Computed values

At the HSE06 hybrid DFT level, Zn₄Ag₅Nb (space group #123) shows a cell volume (10 atoms) of 162.8 Å³.
According to revPBE+D3, cubic boron antimonide has a unit cell volume (Z = 4) of 140.5 Å³ and a volume per atom of 17.56 Å³.
According to revTPSS, CuRhLa (space group #74) has a unit cell volume (12 atoms) of 213.2 Å³ and a volume per atom of 17.77 Å³.
At the PBE+D3(BJ) level, PbSnSb2 (space group R3m) shows a unit cell volume (hexagonal axes) of 480.6 Å³, a number of formula units Z of 3 and a volume per atom of 40.05 Å³.